| crystal | space group | method | result |
|---|---|---|---|
| tetragonal CeGa<sub>2</sub>Al<sub>2</sub> | I4/mmm | r2SCAN | colour CIELAB (L*) 79; colour CIELAB (a*) 1; colour CIELAB (b*) -3; colour CIELAB (C*) 3 |
| Ag2CoCr2S6 | C2/m | HSE06 | calculated gap of one spin 2.26 eV |
| DyPt2Ge2 | I4/mmm, no. 139 | r2SCAN | density 12.6 g/cm³ |
| orthorhombic MgGaF<sub>5</sub> | P2<sub>1</sub>2<sub>1</sub>2<sub>1</sub> | r2SCAN | quadrupole coupling size (Ga) 13.2 MHz; highest NQR line (Ga) 7.54 MHz |